formula	symmetry	case	theory	remark	result
calcium magnesium selenide (CaMgSe₂)	R3̄m, rhombohedral	Seᵢ defect	r2SCAN with HSE06 band edges	-	zero-phonon line for electron capture in charge state +1 2.83 eV; Franck-Condon shift dFC for capture of an electron by a center of charge +1 0.43 eV; mean energy of the phonons coupled to electron capture by a center of charge +1 28 meV; lower bound to the Huang-Rhys S factor for electron capture at a centre in charge state +1 15.6; configuration-coordinate crossing-point barrier for electron capture by the +1 charge state 3.35 eV; luminescence peak if a centre of charge +1 captures an electron radiatively 2.40 eV
cubic RuSi(100)/hexagonal Na₃P(101̄1) junction	-	-	r2SCAN+rVV10 with HSE06 band edges	-	VBO (film − the substrate) 1.21 eV; CBO (film − the substrate) 0.746 eV
magnesium chromium fluoride (MgCr₂F₁₂)	P1̄, triclinic	-	r2SCAN+U+rVV10 shifted to the HSE06 gap	-	static index of refraction (electronic only) 1.77; high-frequency dielectric constant 3.12; refractive index at a wavelength of 589 nm 1.83; birefringence in the long-wavelength limit 0.056; Δn at 589 nm 0.067; direct absorption onset at α = 1 μm⁻¹ 2.75 eV
lanthanum molybdenum oxide (LaMoO₄)	C2/c, monoclinic	-	r2SCAN+U	-	max. atomic moment 0.48 μB; μ0M 0.00 T; min(E_non-FM) − EFM -2 meV per magnetic atom
Sn₃Se₃S	P2₁/m, monoclinic	-	r²SCAN	-	formation enthalpy -0.4 eV per atom
(111̄) Cs₃NaPt₂(CN)₈·3H₂O surface	C2/c, monoclinic	top layer N, then C, NH, Cs (out of CsC), C, H, Pt (out of PtN), half a layer of C₂O₂, N (out of PtN), C (out of CsC), Cs, N and H	r2SCAN+rVV10	-	scalar surface stress ½ Tr f (positive if tensile) 0.2 N/m
Pnma IrSi(101) on Cm B4C(010)	-	-	r2SCAN+rVV10	this method failed a lab check: work of separation	work of separation (WoS) 3.44 J/m²
cobalt nitride (Co₂N)	Pnnm, orthorhombic	-	r²SCAN	-	CIELAB lightness L* 82; CIELAB red-green coordinate a* 0.00; CIE b* 4; CIELAB chroma 4
HfWSi₂C₄	P3m1, trigonal	-	rev-vdW-DF2	-	calculated E_gap 0.0 eV
LaIr₂B₂C	I4/mmm, tetragonal	-	r²SCAN	-	u_rms,∥c(C, 298 K) 0.062 Å; √⟨u_⊥c²⟩ of C at 298 K 0.079 Å
ZnGeO₃	Amm2, orthorhombic	-	GGA-PBEsol	-	lowest optical phonon frequency at Γ (imaginary shown as negative) 42.13 cm^-1
ZnGaNbWMoO8	Cc	-	r²SCAN	-	magnetic moment 0.0 μ_B/atom
benitoite-type BaSi₄O₉	-	-	r²SCAN	signs depend on the cell's orientation	ionic contribution to the Pockels coefficient r22 -0.93 pm/V
SrYAgSe₂S	Cmcm, orthorhombic	at 600 K	r²SCAN	-	lattice component of thermal conductivity (κl) 0.79 W/m·K; lattice thermal conductivity κ_pure of isotopically pure material 0.79 W/m·K; lattice contribution to the thermal conductivity with 100 nm grains 0.69 W/m·K; phonon thermal diffusivity Dph 0.48 mm²/s; constant-volume volumetric heat capacity ρc_v 1.66 MJ/(m³ K); anharmonic phonon linewidth as a percentage of phonon frequency (weighted by heat capacity) 6.6
intermetallic ZrGa₂Al	P4/mmm, tetragonal	-	r²SCAN	-	real permittivity ε′ at 633 nm -4.4; imaginary part of the dielectric function at 633 nm 15
intermetallic Sr₂AgZn₇	P4̄m2, tetragonal	-	r²SCAN	-	unscreened free-carrier plasma energy ħω_p 5.38 eV; smallest eigenvalue of the unscreened plasma frequency tensor 4.55 eV; first (lowest) plasmon energy 10.42 eV; Q_LSP (−ε′/ε″) at 633 nm 1.4; solar absorptance αs (opaque) 24 %; light transmittance τv of a 10 nm layer 32 %